Simulation summary

LaScRhSi2 (I-4m2) by r2SCAN+SOC -> unit-cell volume 195.9 Å³, number of atoms in the cell 10
Zr<sub>2</sub>Co<sub>3</sub>Ni (R-3m, #166) by HSE06 -> unit-cell volume (hexagonal axes) 240.0 Å³, number of formula units Z 3
Mg<sub>2</sub>ScWO<sub>6</sub> (C2/m, #12) by SevenNet-l3i5 (machine-learned potential) -> unit-cell volume 230.7 Å³, number of atoms in the cell 20
In<sub>5</sub>Bi<sub>3</sub> (I4/mcm, #140) by PET-OMAD-S (machine-learned potential) -> unit-cell volume (Z = 4) 891.7 Å³
HgTaS<sub>2</sub> (P-6m2, #187) by r2SCAN+rVV10 -> unit-cell volume 85.88 Å³, number of formula units Z 1
B<sub>4</sub>P<sub>3</sub>Sb (P3m1, #156) by r2SCAN -> unit-cell volume 105.6 Å³, number of atoms in the cell 8
ThFe2Ge2 (I4/mmm) by r2SCAN -> unit-cell volume (Z = 2) 176.4 Å³
La<sub>3</sub>NbS<sub>5</sub> (Amm2, #38) by r2SCAN+rVV10 -> unit-cell volume 2052 Å³, number of atoms in the cell 90, volume per atom 22.80 Å³
Zr<sub>5</sub>Al (P-62m, #189) by PET-OMAD-S (machine-learned potential) -> unit-cell volume 127.4 Å³, number of formula units Z 1, volume per atom 21.24 Å³
AgZr6Al (P4/mmm) by PET-OMat-S (machine-learned potential) -> unit-cell volume 169.7 Å³, number of formula units Z 1
Mn<sub>3</sub>GeN (Cmcm, #63) by PBE -> unit-cell volume (20 atoms) 226.4 Å³
BiRuO<sub>3</sub> (R3c, #161) by PBEsol -> unit-cell volume (hexagonal axes) 353.4 Å³, number of formula units Z 6